Computed values

Q: What does PET-OMAD-S (machine-learned potential) give for Pb3HgTe4 (space group P4/mmm, #123)?
A: The cell volume V (Z = 1) is 255.5 Å³.